Computed values

Tl2TeCl6 (Fm-3m) by DFT-LDA → unit cell volume 915.0 Å³, number of formula units Z 4, volume per atom 25.42 Å³
CaAg2TiS4 (I-4) by DFT (PBEsol) → unit cell volume (Z = 2) 377.3 Å³
Co2IrZn (P4/mmm) by DFT (PBEsol) → unit cell volume (Z = 1) 48.43 Å³
BBr3 (P6_3/m) by r2SCAN+D4 → unit cell volume (8 atoms) 247.8 Å³
Sn2Cr3S8 (C2/m) by DFT (PBEsol) → unit cell volume 516.5 Å³, number of formula units Z 2
C14H13NO5 (P-1) by r2SCAN+rVV10 → unit cell volume 600.6 Å³, number of formula units Z 2
MnAlSi (P4/nmm) by DFT (PBEsol) → unit cell volume 71.64 Å³, number of atoms in the cell 6, volume per atom 11.94 Å³
SrRhPt2Ga4 (R-3m) by r2SCAN meta-GGA → unit cell volume (hexagonal axes, 24 atoms) 439.9 Å³
ZrTi2N (Cmmm) by r2SCAN meta-GGA → unit cell volume 121.1 Å³, number of atoms in the cell 8
CrAl8 (I4/mmm) by PET-OMat-S (machine-learned potential) → unit cell volume 285.2 Å³, number of atoms in the cell 18
Ba(BH4)Br (R3m) by r2SCAN+rVV10 → unit cell volume (hexagonal axes) 323.6 Å³, number of atoms in the cell 21
ScBi2AlO6 (R-3) by MACE-MPA-0 (machine-learned potential) → unit cell volume (hexagonal axes) 382.8 Å³, number of atoms in the cell 30
Ti4Nb3Al9 (P4/mmm) by r2SCAN meta-GGA → unit cell volume (Z = 1) 259.0 Å³
MnAuSi2 (Amm2) by r2SCAN meta-GGA → unit cell volume (Z = 2) 120.5 Å³
B1 AlN by rSCAN → unit cell volume (Z = 4) 65.87 Å³
PtNiSi (I-4m2) by r2SCAN meta-GGA → unit cell volume 83.06 Å³, number of atoms in the cell 6, volume per atom 13.84 Å³
Mn2InGa2 (Cmmm) by BEEF-vdW (remark: not the ground state) → unit cell volume (Z = 2) 171.6 Å³
GaSn2 (Fm-3m) by DFT (PBEsol) → unit cell volume 313.4 Å³, number of formula units Z 4, volume per atom 26.12 Å³
CaYNi10 (Pmmm) by r2SCAN meta-GGA → unit cell volume (Z = 1) 159.7 Å³
AgCu4 (C2/m) by MACE-MPA-0 (machine-learned potential) → unit cell volume (Z = 2) 132.9 Å³
Rh2Te2BrCl (Cm) by r2SCAN+rVV10 → unit cell volume 290.4 Å³, number of formula units Z 2
RbZnNpTe3 (Cmcm) by r2SCAN+rVV10 → unit cell volume (24 atoms) 841.7 Å³
RbZnAs (P6_3/mmc) by DFT-LDA → unit cell volume (Z = 2) 158.4 Å³, volume per atom 26.40 Å³
LiCa3SbO6 (R-3c) by r2SCAN meta-GGA → unit cell volume (hexagonal axes) 826.3 Å³, number of atoms in the cell 66
Ag2VGaO4 (C2/m) by DFT (PBEsol) → unit cell volume (Z = 2) 188.5 Å³
RbGaAsH (P6_3mc) by MACE-MPA-0+D3(BJ) (machine-learned potential) → unit cell volume 182.1 Å³, number of atoms in the cell 8
Y6AlGaN2 (Fm-3m) by TM → unit cell volume (40 atoms) 850.4 Å³
B20 PdGa by r2SCAN meta-GGA → unit cell volume 118.2 Å³, number of formula units Z 4
SrLiZnAs2 (I-4m2) by PET-MAD-S 1.6 (machine-learned potential) → unit cell volume (Z = 2) 207.2 Å³
HfMn2FeCo4 (P4/mmm) by r2SCAN meta-GGA → unit cell volume (Z = 1) 100.9 Å³
Ca2PtNiGe2 (P-4m2) by HSE06 hybrid DFT → unit cell volume (Z = 1) 122.3 Å³, volume per atom 20.39 Å³
TlSe-type InGaTe2 (I4/mcm) by r2SCAN meta-GGA → unit cell volume 494.4 Å³, number of formula units Z 4